Computed values

When Mg8Pt (I4/mmm) is calculated with DFT-r2SCAN, the energy above hull is 68 meV/atom, the cohesive energy is 2.36 eV/atom, the states at Fermi level is 0.32 per eV per atom, the unenhanced Sommerfeld coefficient is 6.84 mJ/(mol K²), the density is 3.55 g/cm³ and the formation energy with spin-orbit coupling is -0.199 eV/atom. We ran DFT-r2SCAN on Nb3Te4 (P6_3/m) and found that its superconducting gap is 0.62 meV, its gap spread is 93 %, its London penetration depth is 160 nm, its coherence length is 43 nm, its Sommerfeld coefficient with phonon enhancement is 16 mJ/(K² mol of formula units) and its states of both spins at Fermi level is 0.57 per eV per atom. In the lab, Nb3Te4 (P63/m) shows a Sommerfeld coefficient of 18.69 mJ/(mol K²). We ran DFT-r2SCAN on Nb12O29 (C2/m) and found that its energy above hull is 0.0 meV/atom, its cohesive energy is 6.77 eV/atom, its states at Fermi level is 0.16 per eV per atom, its unenhanced Sommerfeld coefficient is 15.2 mJ/(mol K²) and its density is 4.55 g/cm³. When Fe2Co3Pt2 (C2/m) is calculated with DFT-r2SCAN, the energy above hull is 109 meV/atom, the cohesive energy is 5.11 eV/atom, the states at Fermi level is 0.53 per eV per atom, the unenhanced Sommerfeld coefficient is 8.68 mJ/(mol K²), the density is 12.61 g/cm³ and the formation energy with spin-orbit coupling is -0.119 eV/atom. When Lu2IrCo (P4/mmm) (at 2.5 GPa) is calculated with PBEsol+DMFT, the electronic heat capacity coefficient γ is 10.112 mJ/(mol K²). We ran r²SCAN+U on MgMnGe2O6 (C2/c) and found that its isochoric heat capacity (50 K) is 21 J/(mol K), its isochoric heat capacity (100 K) is 69 J/(mol K), its isochoric heat capacity (200 K) is 142 J/(mol K), its isochoric heat capacity (298 K) is 182 J/(mol K), its isochoric heat capacity (600 K) is 227 J/(mol K) and its isochoric heat capacity (1000 K) is 241 J/(mol K). When TaNb3Mo (Cm) is calculated with DFT-r2SCAN, the energy above hull is 38 meV/atom, the cohesive energy is 6.62 eV/atom, the states at Fermi level is 1.07 per eV per atom, the unenhanced Sommerfeld coefficient is 12.65 mJ/(mol K²), the density is 10.56 g/cm³ and the formation energy with spin-orbit coupling is -0.045 eV/atom. We ran r²SCAN+rVV10 on Tl2GeTe5 (P4/mbm) and found that its energy above hull is 0.0 meV/atom, its cohesive energy is 2.85 eV/atom, its states at Fermi level is 0.03 per eV per atom, its unenhanced Sommerfeld coefficient is 0.56 mJ/(mol K²), its density is 7.19 g/cm³ and its formation energy with spin-orbit coupling is -0.154 eV/atom. When it is measured, the density is 7.34 g/cm³ (tetragonal, X-ray density). We ran PET-OMAD-S (machine-learned potential) on T2-MgAl2C2 and found that its lowest optical phonon at the zone centre (negative if imaginary) is 223.5 cm⁻¹, its mean linear thermal expansion coefficient at 300 K is 11.44 10⁻⁶/K, its thermal expansion coefficient across the c axis at 300 K is 7.385 10⁻⁶/K, its thermal expansion coefficient along the c axis at 300 K is 19.55 10⁻⁶/K, its mean Grüneisen parameter at 300 K is 1.797 and its heat capacity at constant pressure at 300 K is 90.45 J/(mol K). We ran DFT-r2SCAN on Y5Mg4Al (P4/mmm) and found that its energy above hull is 9 meV/atom, its cohesive energy is 3.29 eV/atom, its states at Fermi level is 0.69 per eV per atom, its unenhanced Sommerfeld coefficient is 16.3 mJ/(mol K²) and its density is 3.53 g/cm³. When Li2PdGa (F-43m) is calculated with DFT-r2SCAN, the energy above hull is 0.0 meV/atom, the cohesive energy is 3.06 eV/atom, the states at Fermi level is 0.34 per eV per atom, the unenhanced Sommerfeld coefficient is 3.24 mJ/(mol K²) and the density is 5.71 g/cm³. When Ca2Cu4InGa3 (P-4m2) is calculated with DFT-r2SCAN, the energy above hull is 47 meV/atom, the cohesive energy is 3.38 eV/atom, the states at Fermi level is 0.43 per eV per atom, the unenhanced Sommerfeld coefficient is 10.1 mJ/(mol K²) and the density is 5.98 g/cm³. We ran PBEsol+DMFT on Rh3NiGa2 (P-3m1) (+0.75% shear strain between [0001] and [11-20]) and found that its electronic heat capacity coefficient γ is 26.904 mJ/(mol K²). We ran DFT-r2SCAN on LaAu3Sn (Cmcm) and found that its energy above hull is 71 meV/atom, its cohesive energy is 4.09 eV/atom, its states at Fermi level is 0.44 per eV per atom, its unenhanced Sommerfeld coefficient is 5.15 mJ/(mol K²), its density is 12.02 g/cm³ and its formation energy with spin-orbit coupling is -0.611 eV/atom. When Sc3CSe2 (C2/m) is calculated with DFT-r2SCAN, the energy above hull is 0.0 meV/atom, the cohesive energy is 5.67 eV/atom, the states at Fermi level is 0.36 per eV per atom, the unenhanced Sommerfeld coefficient is 5.16 mJ/(mol K²) and the density is 4.77 g/cm³. We ran DFT-r2SCAN on Ba6Lu2W3O18 (R-3m) and found that its isochoric heat capacity (50 K) is 151 J/(mol K), its isochoric heat capacity (100 K) is 319 J/(mol K), its isochoric heat capacity (200 K) is 499 J/(mol K), its isochoric heat capacity (298 K) is 589 J/(mol K), its isochoric heat capacity (600 K) is 682 J/(mol K) and its isochoric heat capacity (1000 K) is 708 J/(mol K).